{"formula": "CuNa3S8Ti3", "sg": "R-3m", "xc": "r2SCAN", "plasma frequency [eV]": 1.78, "rms Fermi velocity [×10⁵ m/s]": 2.44, "resistivity times mean free path [×10⁻¹⁶ Ω m²]": 39.7, "lowest plasma frequency [eV]": 0.51, "highest plasma frequency [eV]": 2.16, "resistivity times mean free path along best axis [×10⁻¹⁶ Ω m²]": 27.4}
{"formula": "BNb2P", "sg": "P6_3/mmc", "xc": "r2SCAN", "plasma frequency [eV]": 3.41, "rms Fermi velocity [×10⁵ m/s]": 4.80, "resistivity times mean free path [×10⁻¹⁶ Ω m²]": 21.8, "lowest plasma frequency [eV]": 2.90, "highest plasma frequency [eV]": 4.26, "resistivity times mean free path along best axis [×10⁻¹⁶ Ω m²]": 16.1}
{"formula": "Ag3HfSc4", "sg": "P4/mmm", "xc": "r2SCAN", "plasma frequency [eV]": 3.74, "rms Fermi velocity [×10⁵ m/s]": 3.56, "resistivity times mean free path [×10⁻¹⁶ Ω m²]": 13.7, "lowest plasma frequency [eV]": 2.29, "highest plasma frequency [eV]": 4.28, "resistivity times mean free path along best axis [×10⁻¹⁶ Ω m²]": 10.9}
{"formula": "PSbTiZr", "sg": "P6_3mc", "xc": "r2SCAN", "plasma frequency [eV]": 2.30, "rms Fermi velocity [×10⁵ m/s]": 3.74, "resistivity times mean free path [×10⁻¹⁶ Ω m²]": 37.8, "lowest plasma frequency [eV]": 2.18, "highest plasma frequency [eV]": 2.36, "resistivity times mean free path along best axis [×10⁻¹⁶ Ω m²]": 34.7}
{"formula": "AlCa4Sn3", "sg": "Pmm2", "xc": "r2SCAN", "plasma frequency [eV]": 2.32, "rms Fermi velocity [×10⁵ m/s]": 4.98, "resistivity times mean free path [×10⁻¹⁶ Ω m²]": 48.3, "lowest plasma frequency [eV]": 0.92, "highest plasma frequency [eV]": 3.44, "resistivity times mean free path along best axis [×10⁻¹⁶ Ω m²]": 23.8}
{"formula": "Ta2NbPt", "sg": "P42/mmc", "xc": "r2SCAN", "plasma frequency [eV]": 3.08, "rms Fermi velocity [×10⁵ m/s]": 2.33, "resistivity times mean free path [×10⁻¹⁶ Ω m²]": 13.7, "lowest plasma frequency [eV]": 2.96, "highest plasma frequency [eV]": 3.32, "resistivity times mean free path along best axis [×10⁻¹⁶ Ω m²]": 12.6}
{"formula": "InSbSn", "sg": "P6_3mc", "xc": "r²SCAN+rVV10", "plasma frequency [eV]": 5.08, "rms Fermi velocity [×10⁵ m/s]": 8.89, "resistivity times mean free path [×10⁻¹⁶ Ω m²]": 17.8, "lowest plasma frequency [eV]": 4.89, "highest plasma frequency [eV]": 5.45, "resistivity times mean free path along best axis [×10⁻¹⁶ Ω m²]": 15.7}
{"formula": "Mg2PdZnGa", "sg": "P21/m", "xc": "r2SCAN", "plasma frequency [eV]": 5.29, "rms Fermi velocity [×10⁵ m/s]": 8.35, "resistivity times mean free path [×10⁻¹⁶ Ω m²]": 15.6, "lowest plasma frequency [eV]": 4.24, "highest plasma frequency [eV]": 6.51, "resistivity times mean free path along best axis [×10⁻¹⁶ Ω m²]": 10.6}
{"formula": "La2MnGe4", "sg": "Amm2", "xc": "r2SCAN", "plasma frequency [eV]": 2.75, "rms Fermi velocity [×10⁵ m/s]": 4.27, "resistivity times mean free path [×10⁻¹⁶ Ω m²]": 29.9, "lowest plasma frequency [eV]": 1.65, "highest plasma frequency [eV]": 3.26, "resistivity times mean free path along best axis [×10⁻¹⁶ Ω m²]": 21.5}
{"formula": "Ba2MgO6Pt", "sg": "Fm-3m", "xc": "r2SCAN", "plasma frequency [eV]": 1.15, "rms Fermi velocity [×10⁵ m/s]": 1.78, "resistivity times mean free path [×10⁻¹⁶ Ω m²]": 74.5, "spin polarisation of current [%]": -100}
{"formula": "AgCu6Ga", "sg": "P-6m2", "xc": "r2SCAN", "plasma frequency [eV]": 6.96, "rms Fermi velocity [×10⁵ m/s]": 9.59, "resistivity times mean free path [×10⁻¹⁶ Ω m²]": 10.3, "lowest plasma frequency [eV]": 6.41, "highest plasma frequency [eV]": 7.94, "resistivity times mean free path along best axis [×10⁻¹⁶ Ω m²]": 8.15}
{"formula": "PdCuAg2", "sg": "P4/mmm", "xc": "r2SCAN", "plasma frequency [eV]": 7.19, "rms Fermi velocity [×10⁵ m/s]": 9.64, "resistivity times mean free path [×10⁻¹⁶ Ω m²]": 10.3, "lowest plasma frequency [eV]": 6.93, "highest plasma frequency [eV]": 7.32, "resistivity times mean free path along best axis [×10⁻¹⁶ Ω m²]": 10.1}
{"formula": "MnRu5Sc6", "sg": "Immm", "xc": "r2SCAN", "plasma frequency [eV]": 4.09, "rms Fermi velocity [×10⁵ m/s]": 4.24, "resistivity times mean free path [×10⁻¹⁶ Ω m²]": 13.4, "lowest plasma frequency [eV]": 3.68, "highest plasma frequency [eV]": 4.50, "resistivity times mean free path along best axis [×10⁻¹⁶ Ω m²]": 11.9}
{"formula": "In3Mg3NiPt2", "sg": "P-62m", "xc": "r2SCAN", "plasma frequency [eV]": 5.23, "rms Fermi velocity [×10⁵ m/s]": 7.75, "resistivity times mean free path [×10⁻¹⁶ Ω m²]": 15.0, "lowest plasma frequency [eV]": 4.83, "highest plasma frequency [eV]": 5.42, "resistivity times mean free path along best axis [×10⁻¹⁶ Ω m²]": 14.8}
{"formula": "Ni3Zn", "sg": "C2/m", "xc": "r2SCAN", "plasma frequency [eV]": 5.68, "rms Fermi velocity [×10⁵ m/s]": 3.93, "resistivity times mean free path [×10⁻¹⁶ Ω m²]": 7.36, "lowest plasma frequency [eV]": 5.45, "highest plasma frequency [eV]": 6.05, "resistivity times mean free path along best axis [×10⁻¹⁶ Ω m²]": 5.70}
{"formula": "AgCu4", "sg": "Pmmn", "xc": "r2SCAN", "plasma frequency [eV]": 8.39, "rms Fermi velocity [×10⁵ m/s]": 11.1, "resistivity times mean free path [×10⁻¹⁶ Ω m²]": 7.92, "lowest plasma frequency [eV]": 8.04, "highest plasma frequency [eV]": 8.62, "resistivity times mean free path along best axis [×10⁻¹⁶ Ω m²]": 7.48}
{"formula": "B3CrFe", "sg": "Cmcm", "xc": "r2SCAN", "plasma frequency [eV]": 2.87, "rms Fermi velocity [×10⁵ m/s]": 2.85, "resistivity times mean free path [×10⁻¹⁶ Ω m²]": 18.2, "lowest plasma frequency [eV]": 2.26, "highest plasma frequency [eV]": 3.37, "resistivity times mean free path along best axis [×10⁻¹⁶ Ω m²]": 13.9}
{"formula": "Ir3La2Si", "sg": "R-3m", "xc": "r2SCAN", "plasma frequency [eV]": 4.55, "rms Fermi velocity [×10⁵ m/s]": 5.25, "resistivity times mean free path [×10⁻¹⁶ Ω m²]": 13.2, "lowest plasma frequency [eV]": 4.15, "highest plasma frequency [eV]": 5.25, "resistivity times mean free path along best axis [×10⁻¹⁶ Ω m²]": 10.4}
{"formula": "La3MgSn12", "sg": "P4/mmm", "xc": "r2SCAN", "plasma frequency [eV]": 5.43, "rms Fermi velocity [×10⁵ m/s]": 7.50, "resistivity times mean free path [×10⁻¹⁶ Ω m²]": 13.6, "lowest plasma frequency [eV]": 5.41, "highest plasma frequency [eV]": 5.44, "resistivity times mean free path along best axis [×10⁻¹⁶ Ω m²]": 13.6}
{"formula": "Ga4Ni3", "sg": "Ia-3d", "xc": "r2SCAN", "plasma frequency [eV]": 3.30, "rms Fermi velocity [×10⁵ m/s]": 3.89, "resistivity times mean free path [×10⁻¹⁶ Ω m²]": 20.6}
{"formula": "Cu2Fe2Pt3", "sg": "Cmmm", "xc": "r2SCAN", "plasma frequency [eV]": 5.21, "rms Fermi velocity [×10⁵ m/s]": 5.11, "resistivity times mean free path [×10⁻¹⁶ Ω m²]": 11.0, "lowest plasma frequency [eV]": 4.32, "highest plasma frequency [eV]": 5.93, "resistivity times mean free path along best axis [×10⁻¹⁶ Ω m²]": 7.90}
{"formula": "DyGeMn", "sg": "Pnma", "xc": "r2SCAN", "plasma frequency [eV]": 1.95, "rms Fermi velocity [×10⁵ m/s]": 1.80, "resistivity times mean free path [×10⁻¹⁶ Ω m²]": 25.0, "lowest plasma frequency [eV]": 1.86, "highest plasma frequency [eV]": 2.03, "resistivity times mean free path along best axis [×10⁻¹⁶ Ω m²]": 23.4}
{"formula": "Co5Rh", "sg": "Cmmm", "xc": "r2SCAN", "plasma frequency [eV]": 6.65, "rms Fermi velocity [×10⁵ m/s]": 5.07, "resistivity times mean free path [×10⁻¹⁶ Ω m²]": 6.72, "lowest plasma frequency [eV]": 6.63, "highest plasma frequency [eV]": 6.69, "resistivity times mean free path along best axis [×10⁻¹⁶ Ω m²]": 6.43}
{"formula": "Cu4Mg3Sc", "sg": "P4/mmm", "xc": "r2SCAN", "plasma frequency [eV]": 6.10, "rms Fermi velocity [×10⁵ m/s]": 7.17, "resistivity times mean free path [×10⁻¹⁶ Ω m²]": 9.85, "lowest plasma frequency [eV]": 5.98, "highest plasma frequency [eV]": 6.32, "resistivity times mean free path along best axis [×10⁻¹⁶ Ω m²]": 8.84}